| compound | symmetry | theory | result |
|---|---|---|---|
| PbTa6C3Ge4 | R3m | r²SCAN | conventional cell volume (hexagonal axes, 42 atoms) 757.1 Å³; volume per atom 18.03 Å³ |
| β-Si3N4 | P63/m | GGA-PBE | conventional cell volume (14 atoms) 148.8 Å³ |